| Formula | Space group | System | Functional | Remark | Result |
|---|---|---|---|---|---|
| Ga$_{2}$Ir$_{3}$Pr | P6/mmm, #191 | - | r²SCAN | - | B$_{0}$ 188 GPa |
| CaSr$_{7}$ | Fm-3m, #225 | - | r²SCAN | - | σ$_{abs}$/V for a small spherical nanoparticle in water at λ = 400–700 nm 76 μm²/μm³; σ$_{abs}$/V for a small spherical nanoparticle in water at λ = 700–1350 nm 7.7 μm²/μm³ |
| Cs$_{3}$PSe$_{3}$ | R3m, #160 | - | r²SCAN | - | mean atomic volume 37.9 Å^3/atom |
| Ta$_{2}$SrAs$_{2}$O$_{9}$ | R-3m, #166 | - | r²SCAN | - | net magnetic moment μ 0.00 μB per atom |
| K2CaInSb2 | Ibam | - | r2SCAN+rVV10 | - | imaginary part of the dielectric constant due to interband transitions at 0.5 eV 1.9; imaginary part of the dielectric constant due to interband transitions at 0.75 eV 0.89; imaginary part of the dielectric constant due to interband transitions at 1 eV 3.7; imaginary part of the dielectric constant due to interband transitions at 1.25 eV 7.7; imaginary part of the dielectric constant due to interband transitions at 1.5 eV 5.9; imaginary part of the dielectric constant due to interband transitions at 2 eV 8.3 |
| InLa$_{3}$O$_{6}$ | Cmc2$_{1}$, #36 | La on the In site (LaIn), at the chemical potential limit most favorable to the defect | r2SCAN with HSE06 band edges | further charges may be stable | formation energy at the VBM for charge state -1 4.64 eV; formation energy at the VBM for charge state -2 7.90 eV |
| amorphous Hf54Nb24Zr22 oxide | - | - | r2SCAN with HSE06's shift | a learned potential made the glass | calculated optical band gap E$_{g}$ from the Tauc plot 4.236 eV; refractive index at a wavelength of 633 nm 2.165 |
| melt-quenched amorphous Te$_{0.77}$Sb$_{0.12}$Ge$_{0.11}$ | - | - | r2SCAN+rVV10 | a learned potential made the glass | mass per unit volume 5.683 g/cc; modulus of elasticity in tension 20.464 GPa; average number of nearest neighbors per atom 2.517; avg. bond length 2.796 angstrom; per-atom formation energy 0.061 eV/atom |
| C$_{14}$H$_{14}$Cl$_{2}$N$_{2}$OZn | P-1, #2 | pressurized to 2 GPa | HSE06+D3(BJ) | doubtful | m$_{h}$* (harmonic average over directions) 1.704 m₀ |
| Fm-3m ScSe(100) on Fm-3m Co2FeAl(100) | - | - | r2SCAN+rVV10 | - | ideal work of separation 2.50 J m-2; shortest film–substrate distance 2.43 angstrom; work function of the film minus that of the substrate -1.30 eV |
| CuY$_{8}$Te$_{4}$Se$_{3}$ | R-3m, #166 | - | r2SCAN+rVV10 | - | stiffness matrix element C$_{11}$ 115 GPa; stiffness matrix element C$_{12}$ 36.6 GPa; stiffness matrix element C$_{13}$ 50.2 GPa; stiffness matrix element C$_{33}$ 105 GPa; stiffness matrix element C$_{44}$ 52.9 GPa; stiffness matrix element C$_{14}$ -21.6 GPa |
| Sn$_{3}$S$_{4}$ | R-3m, #166 | - | r2SCAN+rVV10 | - | density of states at the Fermi energy 0.28 per eV per atom |